DFT results

formula, space group, functional, remark, result
Si₃C, Cmcm, r2SCAN meta-GGA, -, conventional cell volume (16 atoms) 237.9 Å³
Rb₂K₂Sr₃CaP₄, Fmm2, r2SCAN meta-GGA, -, conventional cell volume 1714 Å³; number of formula units Z 4
CoPt6Fe5, Cmmm, SevenNet-0 (machine-learned potential), -, conventional cell volume (Z = 2) 330.4 Å³; volume per atom 13.77 Å³
CaBiSbO4, C2/m, DFT (PBEsol), -, conventional cell volume (28 atoms) 461.2 Å³; volume per atom 16.47 Å³
Cr(NH₃)₂F₃, C2/m, r2SCAN+rVV10, -, conventional cell volume 193.9 Å³; number of formula units Z 2
Ca2YO3, C2/m, r2SCAN meta-GGA, -, conventional cell volume (Z = 2) 164.7 Å³
B2 PdIn, -, PET-OMAD-S (machine-learned potential), -, conventional cell volume 34.26 Å³; number of atoms in the cell 2
V₃MoO₆, R3, PET-OMat-S (machine-learned potential), doubtful: it relaxed to a cell whose proportions differ from the given one's by over 8%, conventional cell volume (hexagonal axes) 335.7 Å³; number of formula units Z 3; volume per atom 11.19 Å³
PdNiSi2, Pmn21, MACE-MPA-0 (machine-learned potential), -, conventional cell volume 107.9 Å³; number of formula units Z 2
Li₂Sm₂Ge₃, Cmcm, r2SCAN meta-GGA, -, conventional cell volume (28 atoms) 557.2 Å³
SiO2, P6222, Vashishta (force field), -, conventional cell volume 120.0 Å³; number of formula units Z 3
B2 PtZr, -, EAM (force field), -, conventional cell volume (2 atoms) 39.44 Å³
Pb₄GeS₂Se₃, R-3m, r2SCAN+SOC, -, conventional cell volume (hexagonal axes) 800.5 Å³; number of atoms in the cell 30; volume per atom 26.68 Å³
PaHBr₂, P6₃/mmc, r2SCAN+rVV10, -, conventional cell volume 185.5 Å³; number of formula units Z 2
Cd₃Be₂O₅, Cmc2₁, r2SCAN meta-GGA, -, conventional cell volume (40 atoms) 458.0 Å³
Bi2Ti2O7, I-42d, r2SCAN meta-GGA, -, conventional cell volume (44 atoms) 565.0 Å³; volume per atom 12.84 Å³